{"compound": "GaHf₂Te₄", "space_group": "C2/m", "method": "r2SCAN+rVV10", "reflection dip wavelength λ_dip [nm]": 470, "reflectivity at the dip wavelength [%]": 28}
{"compound": "GeSbSe", "space_group": "Pnna", "method": "r2SCAN+rVV10", "calculated E_gap [eV]": 1.35}
{"compound": "thorium nitride fluoride", "space_group": "R3̄m", "system": "C replacing N", "method": "r2SCAN with HSE06 band edges", "zero-phonon line for electron capture in charge state 0 [eV]": 2.41, "relaxation energy E_rel (electron capture, initial charge 0) [eV]": 0.56, "average vibrational quantum for electron capture by a centre of charge 0 [meV]": 53, "emission peak energy for radiative electron capture in charge state 0 [eV]": 1.85}
{"compound": "LuRh₃C", "space_group": "Pm3̄m", "method": "r2SCAN", "mean Bader atomic volume of lutetium [Å^3]": 12.9, "mean Bader atomic volume of rhodium [Å^3]": 16.5, "mean Bader atomic volume of carbon [Å^3]": 7.5}
{"compound": "Ti3Au2", "space_group": "I4/mmm", "method": "r2SCAN", "N(EF) including spin-orbit coupling [per eV per atom]": 0.47}
{"compound": "Li₆C₃Cl₂", "space_group": "P2₁/c", "system": "temperature: 300", "method": "HSE06", "phonon thermal conductivity along c at 300 K from Boltzmann transport calculations with the HSE06 hybrid functional [W m⁻¹ K⁻¹]": 1.99}
{"compound": "NaV₂O₅", "space_group": "Pmn2₁", "method": "r2SCAN+U", "E_f [eV per atom]": -2.42}
{"compound": "Pd₃AgS", "space_group": "Pma2", "method": "r2SCAN", "Pd 4d partial density of states at the Fermi level per eV per Pd atom": 0.43, "Ag 4d partial density of states at the Fermi level per eV per Ag atom": 0.039, "S 3p partial density of states at the Fermi level per eV per S atom": 0.52}
{"compound": "Mg3ZnO4", "space_group": "C2/m", "system": "+0.8% biaxial strain in the (010) plane", "method": "PBEsol", "strain energy [meV per atom]": 1.095, "mean in-plane stress σ∥ (positive = tensile) [GPa]": 2.829}
{"compound": "Y₂AgCd", "space_group": "P4/mmm", "system": "+1.2% equibiaxial strain in (001)", "method": "PBEsol", "density of states within about 0.2 eV of the Fermi energy [states/eV per atom]": 0.973, "⟨vF⟩ [10⁵ m/s]": 2.825, "mean in-plane stress σ∥ (positive = tensile) [GPa]": 0.938}
{"compound": "L10 CoPd", "method": "r2SCAN", "density of states at the Fermi level [per eV per atom]": 0.71}
{"compound": "VRh₂Zn", "space_group": "P4/mmm", "method": "r2SCAN", "electric field gradient Vzz at Zn [×10²¹ V/m²]": 0.41, "EFG asymmetry (Zn)": 0.00, "size of the Zn NMR quadrupolar coupling CQ [MHz]": 1.20, "highest nuclear quadrupole resonance frequency of zinc [MHz]": 0.359}
{"compound": "CaLa5Ga3", "space_group": "P63/mcm", "method": "r2SCAN", "bare conduction-electron plasma energy Ep [eV]": 2.38, "smallest principal Drude plasma energy ħω_p [eV]": 2.05, "first (lowest) plasmon energy [eV]": 11.27, "−ε1/ε2 at 633 nm": 0.19, "solar absorptance at zero transmittance [%]": 39, "visible transmittance T_vis at a film thickness of 10 nm [%]": 20}
{"compound": "Ag₂GeS₃", "space_group": "Cc", "method": "r2SCAN", "electric field gradient Vzz at Ge [×10²¹ V/m²]": -9.25, "EFG asymmetry (Ge)": 0.64, "size of the Ge NMR quadrupolar coupling CQ [MHz]": 43.8, "highest nuclear quadrupole resonance frequency of germanium [MHz]": 7.06}
{"compound": "TcPt₃O₆", "space_group": "Cmmm", "method": "PBEsol+DMFT", "largest paramagnetic-state d-shell local moment at long times [μ_B]": 0.027, "max. d-shell μ_inst [μ_B]": 1.127, "ratio of the quasiparticle effective mass to the band mass": 1.016}
{"compound": "Ac₂SeS₂", "space_group": "P3̄m1", "method": "r2SCAN+rVV10", "calculated E_gap [eV]": 2.79}
{"compound": "Zr3MoN6", "space_group": "P21/m", "method": "r2SCAN", "calculated minimum direct energy gap [eV]": 1.29}
{"compound": "La₈P₃Se₄F", "space_group": "R3̄m", "method": "r2SCAN+rVV10", "average net Bader charge per La atom [e]": 1.56, "average net Bader charge per P atom [e]": -1.93, "average net Bader charge per Se atom [e]": -1.45, "average net Bader charge per F atom [e]": -0.91}
{"compound": "Hf₃TiO₈", "space_group": "Immm", "method": "HSE06+BSE", "EB of the lowest-lying direct exciton [eV]": 0.721, "n_BSE(589 nm)": 2.229}
{"compound": "Cu₂MgV₂O₈", "space_group": "C2/m", "method": "r2SCAN+U", "average net Bader charge per Cu atom [e]": 1.28, "average net Bader charge per Mg atom [e]": 1.77, "average net Bader charge per V atom [e]": 2.27, "average net Bader charge per O atom [e]": -1.11}
{"compound": "Cu₆Au₅Zn", "space_group": "Immm", "method": "r2SCAN", "average net Bader charge per Cu atom [e]": 0.29, "average net Bader charge per Au atom [e]": -0.44, "average net Bader charge per Zn atom [e]": 0.46}
{"compound": "Rb₂BaMnI₆", "space_group": "R3̄", "method": "r2SCAN+U+rVV10", "distance to the convex hull [meV per atom]": 66, "crystal density [g/cc]": 4.13, "spin-orbit-corrected formation energy per atom [eV per atom]": -1.494}
{"compound": "Zn₃AsI₃", "space_group": "Pm", "method": "HSE06", "calculated minimum direct energy gap [eV]": 2.51, "calculated Eg^SOC [eV]": 2.41, "calculated lowest direct energy gap with spin–orbit effects [eV]": 2.41}
{"compound": "Co4Ga", "space_group": "P-1", "method": "r2SCAN", "Co 3d electron count per atom (filled states)": 7.8, "DOS-weighted average of E − EF over occupied Co 3d states [eV]": -2.75, "Ga 4s electron count per atom (filled states)": 1.3, "DOS-weighted average of E − EF over occupied Ga 4s states [eV]": -8.01, "Ga 4p electron count per atom (filled states)": 2.8, "DOS-weighted average of E − EF over occupied Ga 4p states [eV]": -4.45}
{"compound": "Zr4ZnAlN2", "space_group": "P-6m2", "method": "r2SCAN", "N 2p electron count per atom (filled states)": 4.0, "DOS-weighted average of E − EF over occupied N 2p states [eV]": -5.21}
{"compound": "C₁₅H₁₀O₂", "space_group": "P1̄", "method": "HSE06", "calculated E_gap [eV]": 2.74}
{"compound": "Cu2NiO3", "space_group": "Pmmn", "method": "r2SCAN+U", "crystal density [g/cc]": 6.61, "energy above the convex hull of competing phases [meV per atom]": 32}
{"compound": "CuHg2GaS4", "space_group": "I-4", "system": "temperature: 300, mass of: Hg, mass: 107.9", "method": "Boltzmann equation in the hybrid HSE06, with Hg's mass set to 107.9", "⟨κl⟩ (300 K, BTE, HSE06, one element assigned a different mass) [W m⁻¹ K⁻¹]": 2.09, "largest eigenvalue of the κl tensor at 300 K (Peierls–Boltzmann equation, HSE06, mass of one species rescaled) [W m⁻¹ K⁻¹]": 2.14, "smallest eigenvalue of κ_lat (HSE06, phonon BTE, T = 300 K, one element's mass altered) [W m⁻¹ K⁻¹]": 1.99, "HSE06 BTE anisotropy factor of κ_lat (max/min over directions) at T = 300 K with the mass of one atomic species changed": 1.07, "directionally averaged lattice thermal conductivity of the isotopically pure crystal at 300 K from the Boltzmann transport equation using HSE06, with an altered atomic mass for one element [W m⁻¹ K⁻¹]": 2.10, "mean relative phonon linewidth at 300 K (BTE, HSE06, one element's mass changed) [%]": 3.50}
{"compound": "Mn₂Te₂Se", "space_group": "R3̄m", "method": "r2SCAN + SOC", "Se orbital moment for magnetization along the c axis [μ_B]": 0.002, "orbital magnetic moment of selenium with spins along the a axis [μ_B]": 0.004}
{"compound": "CaTi₅O₁₁", "space_group": "Pnma", "system": "p-type conduction", "method": "HSE06", "remark": "The holes are so heavy that they may hop rather than move in bands, which the calculation assumes", "maximum S²σ/τ at 300 K [×10¹⁰ W/(m K² s)]": 9.3, "maximum S²σ/τ at 600 K [×10¹⁰ W/(m K² s)]": 16, "maximum S²σ/τ at 900 K [×10¹⁰ W/(m K² s)]": 20}
{"compound": "Na₃Ce₂PuTe₆", "space_group": "C2/m", "method": "r2SCAN+rVV10 shifted to the HSE06 gap", "calculated absorption onset relative to the band gap [eV]": 0.46, "direct absorption onset at α = 10 μm⁻¹ [eV]": 3.50, "coefficient of direct absorption for 589 nm light [per μm]": 0.00, "ideal PCE at 0.5 μm absorber thickness (direct transitions only) [%]": 10.3}
{"compound": "Ni₂AuGe₄", "space_group": "R3̄m", "method": "r2SCAN", "energy below which phonons contribute half of the electrical resistivity at 77 K [meV]": 10}